First-principles data

optB88-vdW predicts that molysite (FeCl3) in R-3 (remark: not the ground state) has a total magnetic moment per formula unit of 4.99 μB. r2SCAN gives Fe2Te3O8 in C2/c a magnetic moment of 0.00 μB per formula unit. r2SCAN+rVV10 predicts that Mn2InAsTe in I4mm has a net magnetic moment of 0.00 μB/formula unit. r2SCAN gives Mn$_{2}$CoBe$_{3}$ in P6$_{3}$/mmc, hexagonal a net magnetic moment per formula unit of 0.00 μB. PBEsol gives VSe in P63/mmc (remark: not the ground state) a total spin moment of 2.05 μB per formula unit. PBE gives Mg6CdFeO8 in P4/mmm (remark: another spin order may be lower) a magnetic moment of 4.02 μB per formula unit. vdW-DF-cx predicts that La$_{2}$FeAlO$_{6}$ in P4/mmm, tetragonal (remark: another spin order may be lower) has a total magnetic moment of 1.25 μB per formula unit. LDA predicts that rock-salt CoO in Fm-3m (remark: in its own antiferromagnetic order) has a net magnetic moment of 0.00 μB per formula unit. r2SCAN predicts that CaFeNbO$_{5}$ in Cc, monoclinic has a magnetic moment of 0.00 μB/formula unit. r2SCAN+rVV10 gives Na6SrCaBi2O10 in C2 a total magnetic moment of 0.00 μB/formula unit. r2SCAN gives CoMn3Te4 in C2/m (remark: another spin order may be lower) a magnetic moment of 2.70 μB per formula unit. r2SCAN gives Be$_{3}$Al$_{2}$Th$_{3}$O$_{12}$ in Ia-3d, cubic a net magnetic moment of 0.00 μB per formula unit. r2SCAN gives NaNb$_{6}$Te$_{8}$ in P-3, trigonal a net magnetic moment of 0.00 μB per formula unit. v2-sregTM gives CrCo$_{2}$Te$_{4}$ in C2/m, monoclinic a net magnetic moment per formula unit of 4.15 μB. r2SCAN predicts that Mg$_{2}$InPN$_{4}$ in Pmn2$_{1}$, orthorhombic has a total spin moment of 0.00 μB/formula unit. r2SCAN gives CeNiBi in F-43m, cubic (remark: the magnetic order is undecided) a magnetic moment of 1.0 μB/formula unit. HSE06 predicts that Ag$_{2}$CdSiSeS$_{3}$ in Cm, monoclinic has a net moment per formula unit of 0.00 μB. r2SCAN predicts that AuNi$_{7}$ in Fm-3m, cubic has a total magnetic moment of 5.27 μB per formula unit. PBE+D3 predicts that CeRu4Sb12 in Im-3 (remark: in its own antiferromagnetic order) has a net moment of 0.00 μB/formula unit. r2SCAN0 gives RbCa23BiZr3O32 in Fmm2 a magnetic moment of 0.00 μB/formula unit. r2SCAN+rVV10 gives (PCl$_{4}$)(ICl$_{2}$) in P-42$_{1}$m, tetragonal a magnetic moment of 0.00 μB/formula unit. LAK predicts that TiTaO$_{4}$ in P-4m2, tetragonal (remark: another spin order may be lower) has a magnetic moment per formula unit of 0.99 μB. r2SCAN gives Zn$_{2}$InGaO$_{5}$ in P6$_{3}$/mmc, hexagonal a total magnetic moment of 0.00 μB per formula unit. r2SCAN gives magnesium tin nitride in R-3m, rhombohedral a net magnetic moment per formula unit of 0.00 μB. SCAN gives sphalerite-type copper(I) fluoride a net magnetic moment per formula unit of 0.07 μB. r2SCAN gives PrCu₂Al₃ in P6/mmm, no. 191 (remark: 4f moments left out) a net magnetic moment of 0.00 μB per formula unit. r2SCAN predicts that Ba3Y4O9 in P6322 has a magnetic moment of 0.00 μB per formula unit. PBEsol predicts that CrRu$_{2}$Pt$_{6}$ in C2/m, monoclinic (remark: not the ground state) has a total spin moment of 0.52 μB per formula unit. r2SCAN gives MoReRuB in Amm2 a net moment of 0.00 μB per formula unit. r2SCAN+U predicts that InPu$_{2}$F$_{8}$ in Cm, monoclinic has a net magnetic moment of 9.00 μB/formula unit. r2SCAN predicts that Pd$_{2}$PtHgIn$_{2}$ in Pmc2$_{1}$, orthorhombic has a net magnetic moment of 0.00 μB per formula unit. r2SCAN predicts that SrCoAs$_{2}$ in Cmcm, orthorhombic has a magnetic moment of 0.00 μB per formula unit.